| compound | theory | remark | result |
|---|---|---|---|
| a-Si-B-Zn-O (cation ratio Si:B:Zn = 63:22:15) | r2SCAN+rVV10 | a learned potential made the glass; this method failed its lab check; its conductivities tend to be low | Allen-Feldman thermal conductivity at 100 K 0.389 W/(m·K); Allen-Feldman thermal conductivity at 150 K 0.527 W/(m·K); Allen-Feldman thermal conductivity at 200 K 0.624 W/(m·K); Allen-Feldman thermal conductivity at 250 K 0.695 W/(m·K); Allen-Feldman thermal conductivity at 400 K 0.825 W/(m·K); Allen-Feldman thermal conductivity at 500 K 0.874 W/(m·K) |
| a-Si-B-P-O (cation ratio Si:B:P = 44:37:19) | r2SCAN+rVV10 | a learned potential made the glass; this method failed its lab check; its conductivities tend to be low | Allen-Feldman thermal conductivity at 100 K 0.348 W/(m·K); Allen-Feldman thermal conductivity at 150 K 0.472 W/(m·K); Allen-Feldman thermal conductivity at 200 K 0.563 W/(m·K); Allen-Feldman thermal conductivity at 250 K 0.631 W/(m·K); Allen-Feldman thermal conductivity at 400 K 0.762 W/(m·K); Allen-Feldman thermal conductivity at 500 K 0.815 W/(m·K) |
| amorphous germanium-antimony-selenium (38 at.% Ge, 23 at.% Sb and 39 at.% Se) | r2SCAN+rVV10 | a learned potential made the glass; this method failed its lab check; its conductivities tend to be low | Allen-Feldman thermal conductivity at 600 K 0.179 W/(m·K) |
| amorphous Ge39P5Te56 | r2SCAN+rVV10 | a learned potential made the glass; this method failed its lab check; its conductivities tend to be low | Allen-Feldman thermal conductivity at 100 K 0.142 W/(m·K); Allen-Feldman thermal conductivity at 150 K 0.148 W/(m·K); Allen-Feldman thermal conductivity at 200 K 0.150 W/(m·K); Allen-Feldman thermal conductivity at 250 K 0.151 W/(m·K); Allen-Feldman thermal conductivity at 400 K 0.152 W/(m·K); Allen-Feldman thermal conductivity at 500 K 0.152 W/(m·K) |